double perovskite Cs₂NaBiF₆, electrons in the conduction band by r2SCAN + SOC → Seebeck coefficient S at T = 900 K and doping concentration 1e+18 cm⁻³ -722 μV/K, Seebeck coefficient S at T = 900 K and doping concentration 1e+19 cm⁻³ -523 μV/K, Seebeck coefficient S at T = 900 K and doping concentration 1e+20 cm⁻³ -326 μV/K, Seebeck coefficient S at T = 900 K and doping concentration 1e+21 cm⁻³ -136 μV/K
orthorhombic Ba<sub>2</sub>CrF<sub>6</sub> (Cmce, No. 64) by hybrid DFT (HSE06) → max abs(m) in Cr atomic spheres 3.07 Bohr magnetons
spinel CdSc<sub>2</sub>S<sub>4</sub>, hole carriers by r2SCAN + SOC → highest power factor normalised by the relaxation time at room temperature 13 ×10¹⁰ W/(m K² s), highest power factor normalised by the relaxation time at 600 K 36 ×10¹⁰ W/(m K² s), highest power factor normalised by the relaxation time at 900 K 58 ×10¹⁰ W/(m K² s)
monoclinic BF<sub>2</sub> (P2<sub>1</sub>/c, No. 14) by hybrid DFT (HSE06) → theoretical smallest valence-to-conduction band gap at the same k-point 6.801 eV, median optical transition energy 15.84 eV
orthorhombic Y<sub>2</sub>Ni<sub>2</sub>Sn (010) (Immm, No. 71), 11.1 Å slab by MACE-MPA-0 (machine-learned potential) → surface energy γ 1.18 J/m²
tetragonal LaMoN<sub>2</sub> (P4/mmm, No. 123) by DFT (r2SCAN) → unit-cell edge length a 4.042 Å, unit-cell parameter c 3.521 Å, volumetric mass density 7.590 g cm⁻³, nearest-neighbor distance averaged over all atoms 2.186 Å
γ-uranium trioxide (211) (I4<sub>1</sub>/amd, No. 141) by DFT (r2SCAN) (remark: may be polar) → surface energy γ 0.65 J/m²
tetragonal BeCN<sub>2</sub> (I-42d, No. 122), Cu<sub>Be</sub> defect by r2SCAN with HSE06 band edges → charge-state transition level (+/0) referenced to the VBM 0.68 eV, charge-state transition level (+/0) under the CBM 5.12 eV, charge-state transition level (0/-) referenced to the VBM 2.28 eV, charge-state transition level (0/-) under the CBM 3.52 eV